Calculated properties

Compound & Symmetry & Theory & Result \\
\hline
orthorhombic Ge$_{2}$MgNi & Cmcm, no. 63 & PBEsol & formation energy -0.23 eV/atom \\
tetragonal Ca$_{2}$FePt$_{3}$Si$_{4}$ & P-4m2, no. 115 & r2SCAN & Neel temperature 292 K; mean field temperature 436 K; Curie Weiss temperature -197 K; fastest magnon speed 45 km/s \\